First-principles data

SnZrBi₂S₆ (space group #166) by r2SCAN+rVV10 -> net magnetization 0.00 Bohr magnetons per atom
La₄P₃Se (space group #65) by r2SCAN+rVV10 -> net magnetization 0.00 Bohr magnetons per atom
La4Rh (space group Pm) by r²SCAN -> net magnetization 0.12 Bohr magnetons per atom
In₄K₁₄O₁₃ (space group #14) by r2SCAN+rVV10 -> net magnetization 0.00 Bohr magnetons per atom